Calculated properties

O₆Pb₂SbV in Pmm2, #25 | GGA-PBE | unit cell volume: 161.7 Å³ | number of atoms in the cell: 10
CdCs₂F₅K in Immm, #71 | r²SCAN | unit-cell volume (Z = 2): 389.5 Å³ | volume per atom: 21.64 Å³
Al₂Cs₂P₂S in C2/m, #12 | PBEsol+D3(BJ) | unit cell volume (14 atoms): 361.5 Å³ | volume per atom: 25.82 Å³
Ag₂MgO₂Se₂Sr₂ in I4/mmm, #139 | GGA-PBEsol | cell volume V: 321.8 Å³ | number of atoms in the cell: 18
LiV₃ in Cmmm, #65 | r²SCAN | cell volume V (Z = 2): 111.5 Å³
Al₂Gd in Fd3̄m, #227 | HSE | volume of the conventional unit cell: 494.2 Å³ | number of formula units Z: 8
LuRbS₂ in R3̄m, #166 | r²SCAN+rVV10 | unit-cell volume (hexagonal axes, 12 atoms): 308.3 Å³
HfZrNbN2 in R3m | PET-OMAD-S (machine-learned potential) | volume of the conventional unit cell (hexagonal axes): 198.9 Å³ | number of formula units Z: 3 | volume per atom: 13.26 Å³
NO₂Zr₂ in P3̄m1, #164 | r²SCAN | cell volume (Z = 1): 58.80 Å³ | volume per atom: 11.76 Å³
TaIrCu2 in P4/mmm | PET-OMAD-S (machine-learned potential) | conventional cell volume: 54.78 Å³ | number of atoms in the cell: 4
La4CoBiSb in Amm2 | vdW-DF-cx | unit cell volume (Z = 2): 409.2 Å³ | volume per atom: 29.23 Å³
Ca₂Li₂MgSn₂Te₆ in R3m, #160 | r²SCAN | conventional cell volume (hexagonal axes, 39 atoms): 1205 Å³
F₅In₂OW in I4mm, #107 | r²SCAN | cell volume V (Z = 2): 332.8 Å³
AgRbSi₂ in P4/mmm, #123 | AM05 | cell volume V: 187.8 Å³ | number of formula units Z: 1 | volume per atom: 46.96 Å³
CuGa₄Y₅ in P4/mmm, #123 | r²SCAN | volume of the unit cell: 223.3 Å³ | number of atoms in the cell: 10
Cd₃Mg₂Te₅ in I4̄m2, #119 | r²SCAN | volume of the conventional unit cell (20 atoms): 693.1 Å³